First-principles data

Calculations on KZn₄P₃ (space group R3̄m) with r2SCAN yield a total magnetic moment per formula unit of 0.00 μB.

With PBE, we obtain for Ta₇V₂O₉ (space group C2) a magnetic moment of 0.00 μB/formula unit.

Calculations on LiLa₂RuO₆ (space group P2₁/c) with WC (remark: other calculations of this phase find no net moment) yield a magnetic moment of 3.0 μB per formula unit.

With HSEsol, we obtain for spinel CoCr₂O₄ a net moment of 3.00 μB per formula unit.

With SCAN0, we obtain for RbFeSe2 (space group C2/c) a total magnetic moment of 0.00 μB per formula unit.

Calculations on Co3CuSn4 (space group P3m1) with LDA (remark: another spin order may be lower) yield a magnetic moment per formula unit of 3.37 μB.

Calculations on ErZn₅ (space group P6/mmm) with r2SCAN (remark: another spin order may be lower) yield a total spin moment of 2.85 μB per formula unit.

Calculations on AlTiS₃ (space group I4₁/amd) with r2SCAN+U+rVV10 yield a total magnetic moment per formula unit of 0.00 μB.

Calculations on Al₄GeAs₂Se (space group P4̄2m) with r2SCAN yield a total spin moment of 0.00 μB per formula unit.

With r2SCAN+U, we obtain for La₂AgFeO₆ (space group P2₁/c) a magnetic moment of 3.0 μB per formula unit.

Calculations on NaTlCl2 (space group Fd-3m) with r2SCAN+rVV10 yield a total magnetic moment of 0.00 μB/formula unit.

With vdW-DF-cx, we obtain for Rh₃Ge₂Sb (space group P6/mmm) a total spin moment of 0.00 μB per formula unit.